First-principles data

amorphous Ga2Ti2O7 on monolayer MoSe2 was studied in dielectric-dependent PBE0 (remark: a learned potential made the glass; this method failed its lab check), where its theoretical insulator bandgap E_g equals 5.362 eV.